Simulation summary

## Zr2RuCd (space group P4/mmm)
r²SCAN results
unit cell volume: 77.96 Å³
number of formula units Z: 1

## monoclinic ordered Al0.75Ga0.25Se0.5S0.5 (space group #6)
r2SCAN+D3(BJ) results
unit cell volume: 186.6 Å³
number of atoms in the cell: 8

## orthorhombic CNORb (space group #46)
r²SCAN results
unit cell volume (16 atoms): 290.7 Å³

## cubic platinum germanide (Pt7Ge) (space group #225)
GFN1-xTB (tight binding) results
unit cell volume (Z = 4): 523.7 Å³

## Cd4Hg2SeSTe4 (space group C2)
PET-OMat-S (machine-learned potential) results
unit cell volume (24 atoms): 807.7 Å³
volume per atom: 33.66 Å³

## MoPt3 (space group I4/mmm)
PET-MAD-S 1.6 (machine-learned potential) results
unit cell volume: 121.5 Å³
number of atoms in the cell: 8

## Pt2GaSi (space group P21/m)
PET-MAD-S 1.6 (machine-learned potential) results
unit cell volume: 125.0 Å³
number of atoms in the cell: 8

## hexagonal HfN2SiZr4 (space group #187)
r²SCAN results
unit cell volume (8 atoms): 133.3 Å³

## tetragonal CrB (space group I41/amd)
r²SCAN results
unit cell volume: 131.5 Å³
number of atoms in the cell: 16

## rhombohedral platinum tin sulfide (PtSnS4) (space group #166)
r2SCAN+rVV10 results
unit cell volume (hexagonal axes, 18 atoms): 381.4 Å³

## tetragonal Cd2SeTe (space group #129)
PET-OMat-S (machine-learned potential) results
unit cell volume: 211.5 Å³
number of formula units Z: 2

## Sr3CoVO6 (space group R-3c)
PBE+U results
unit cell volume (hexagonal axes, Z = 6): 908.8 Å³
volume per atom: 13.77 Å³

## ZrO2 (space group P42/nmc)
PET-MAD-S 1.6 (machine-learned potential) results
unit cell volume: 67.85 Å³
number of atoms in the cell: 6

## monoclinic NiCrO4·H2O (space group #15)
r2SCAN+U results
unit cell volume (36 atoms): 378.7 Å³

## tetragonal Y-Hf-Ni compound YHfNi (space group #129)
HSE results
unit cell volume: 130.1 Å³
number of atoms in the cell: 6

## tetragonal barium platinum antimonide (BaPt2Sb2) (space group #139)
MACE-MPA-0 (machine-learned potential) results
unit cell volume: 259.2 Å³
number of atoms in the cell: 10
volume per atom: 25.93 Å³

## γ''-NbNi3 (space group I4/mmm)
GGA-PBEsol results
unit cell volume (Z = 2): 95.20 Å³

## monoclinic AsGe3P2 (space group #12)
rev-vdW-DF2 results
unit cell volume (24 atoms): 529.0 Å³

## TiCoBi (space group F-43m)
r²SCAN results
unit cell volume (12 atoms): 214.6 Å³
volume per atom: 17.88 Å³

## trigonal potassium silver titanium fluoride (KAgTiF6) (space group #149)
GGA-PBEsol results
unit cell volume (Z = 1): 156.7 Å³

## hexagonal GaP
GFN1-xTB (tight binding) results
unit cell volume (4 atoms): 90.14 Å³

## tetragonal Sr-Ir-Au compound Sr4IrAu (space group #123)
HSEsol results
unit cell volume: 198.9 Å³
number of atoms in the cell: 6

## Li5TlS4 (space group P-3m1)
GGA-PBEsol results
unit cell volume: 365.8 Å³
number of atoms in the cell: 20
volume per atom: 18.29 Å³

## tetragonal CCr2GeLaSi (space group #99)
GGA-PBEsol results
unit cell volume: 86.63 Å³
number of formula units Z: 1